Simulation summary

r²SCAN run on rhombohedral barium bismuth oxide (remark: has imaginary modes) finished: static dielectric constant ε0 = 38; vs expt.: BaBiO3 (C2/m): static permittivity 30.4
r²SCAN run on dicobalt arsenide (Co₂As) (space group P6̄2m, no. 189) (remark: metallic, and in good metals electrons carry most of the heat) finished: Pugh's ratio B/G = 2.67, longitudinal sound velocity = 5.33 km s⁻¹, transverse wave speed cT = 2.66 km s⁻¹, mean sound velocity vm = 2.99 km s⁻¹, θ_Debye = 387 K, minimum lattice thermal conductivity = 1.1 W/(m K)
r2SCAN+rVV10 run on indium aluminum selenide (InAlSe₂) (space group C2/c, no. 15) (remark: has imaginary modes; without LO-TO splitting) finished: highest-frequency Γ mode without LO–TO splitting = 423 cm^-1
r²SCAN run on HfW₄Si₃C₈ (space group P3m1, no. 156), +1.5% (0001) biaxial strain finished: lattice strain perpendicular to the (0001) planes = -1.002 %
r2SCAN+U+rVV10 run on CsWBr6 (space group C2/c) finished: distance between the nearest tungsten and bromine atoms = 2.49 Å, distance between the nearest cesium and bromine atoms = 3.70 Å
GGA-PBEsol run on lithium aluminum disulfide (LiAlS₂) (space group R3̄m, no. 166) finished: static dielectric constant ε0 = 16
r²SCAN run on dipotassium trithionate (K₂S₃O₆) (space group Pnma, no. 62) finished: band-gap shift per unit pressure = -34.4 meV/GPa, theoretical band gap volume deformation potential = 0.61 eV, theoretical volume deformation potential of the minimum direct band gap = 0.61 eV, incompressibility K = 17.8 GPa
r²SCAN run on Ag₂CdGeS₂Se₂ (space group Fmm2, no. 42) finished: lowest optical phonon frequency at Γ (imaginary shown as negative) = 27.93 cm^-1, average lattice thermal conductivity at 300 K = 0.598 W/(m K), mean κ_lat of the monoisotopic crystal at T = 300 K = 0.602 W/(m K)
HSE run on BiCr2GeO8 (space group Cmmm) finished: theoretical smallest direct gap = 0.38 eV
r²SCAN run on calcium lanthanum scandium oxide (CaLa₇Sc₈O₂₄) (space group Pm, no. 6) finished: 46 component of the elastic stiffness tensor in Voigt notation = -4.9 GPa
r2SCAN+rVV10 run on tantalum vanadium telluride (TaVTe₄) (space group P2/m, no. 10) finished: bulk modulus B = 30 GPa
r²SCAN run on Mg2ZnC3N6 (space group C2/m) finished: mean separation ⟨d⟩ between magnesium and its 6 closest neighbors = 2.191 Å, mean separation ⟨d⟩ between zinc and its 6 closest neighbors = 2.187 Å